Compound  Space group  Functional  Result
Cu5Pd5EuK  Cmm2  revPBE+U  unit cell volume (24 atoms) 435.5 Å³
Th2S2SeH2  R-3m  rVV10  unit cell volume (hexagonal axes) 439.1 Å³; number of atoms in the cell 21
Cu3SbTe3Se  Cm  PET-OMAD-S (machine-learned potential)  cell volume (Z = 2) 415.5 Å³
zinc-blende CdS  F-43m  DFT-PBE  unit cell volume 208.8 Å³; number of formula units Z 4
Be3Ru2Fe  P6_3/mmc  DFT-r2SCAN  conventional cell volume (12 atoms) 121.8 Å³; volume per atom 10.15 Å³
Co2V3PN  Fd-3m  DFT-r2SCAN  cell volume 1178 Å³; number of formula units Z 16; volume per atom 10.52 Å³
Ni2Zr2Sc3  C2/m  DFT-r2SCAN  unit cell volume (14 atoms) 275.2 Å³
YAlTaNbO8  P2  DFT-r2SCAN  unit cell volume 137.8 Å³; number of atoms in the cell 12
ZnPdLa2As2O2  P-4m2  DFT-r2SCAN  cell volume (Z = 1) 150.4 Å³
GaAu2BaGe  P4/nmm  DFT-r2SCAN  unit-cell volume 226.7 Å³; number of atoms in the cell 10; volume per atom 22.67 Å³
GaZr3  Pm-3m  revTPSS  cell volume (Z = 1) 80.08 Å³; volume per atom 20.02 Å³
GaBiO3  Pmc2_1  DFT-r2SCAN  cell volume 128.6 Å³; number of formula units Z 2
SnYN2  R-3m  DFT-PBEsol  cell volume (hexagonal axes) 171.7 Å³; number of atoms in the cell 12
GaAl7Cd6Pt2Sr4  I-42m  DFT-r2SCAN  volume of the conventional unit cell 915.1 Å³; number of formula units Z 2; volume per atom 22.88 Å³
WAs2  C2/m  DFT (LDA)  unit-cell volume 196.8 Å³; number of formula units Z 4
HfZn  P4/nmm  DFT-HSE06  unit cell volume (Z = 2) 74.32 Å³
Ni2BaGe  R-3m  DFT-r2SCAN  conventional cell volume (hexagonal axes, 12 atoms) 245.5 Å³; volume per atom 20.46 Å³
HgLiFrSe2  I-4m2  DFT-HSE06  cell volume 296.5 Å³; number of formula units Z 2
Sc3SbTe3  P21/m  r²SCAN+rVV10  unit-cell volume (Z = 2) 401.1 Å³
Mg3NiAu2  P4/mmm  DFT (LDA)  unit cell volume (6 atoms) 93.13 Å³
CdNaO2  P4/mmm  DFT-PBE  cell volume 50.62 Å³; number of atoms in the cell 4; volume per atom 12.66 Å³
GaBAs2  P-4m2  MACE-MPA-0 (machine-learned potential)  unit cell volume 74.12 Å³; number of formula units Z 1
Ga4Li3NaS8  P-4  DFT-PBEsol  cell volume 336.1 Å³; number of formula units Z 1
TiZnY2O6  R-3  MS-B86bl  unit cell volume (hexagonal axes, Z = 3) 360.1 Å³
Sn4SSe3  P4/mmm  DFT-PBEsol  volume of the unit cell (8 atoms) 204.6 Å³
H2Te2S4  P1  r²SCAN+rVV10  volume of the unit cell (8 atoms) 179.8 Å³
SO2  P4_2/mbc  rev-vdW-DF2  volume of the conventional unit cell 336.0 Å³; number of formula units Z 8; volume per atom 14.00 Å³
HfIr3  Pm-3m  HSEsol  unit cell volume (Z = 1) 59.54 Å³; volume per atom 14.89 Å³
AgGeSb  P6_3mc  DFT (LDA)  conventional cell volume 131.7 Å³; number of atoms in the cell 6
clinopyroxene MgCaSi2O6  -  DFT-PBE  conventional cell volume (40 atoms) 456.6 Å³
CdBe3Te4  P-43m  DFT (LDA)  unit-cell volume 193.6 Å³; number of atoms in the cell 8
SnTi2  I4/mmm  DFT-r2SCAN  volume of the unit cell (12 atoms) 230.6 Å³; volume per atom 19.22 Å³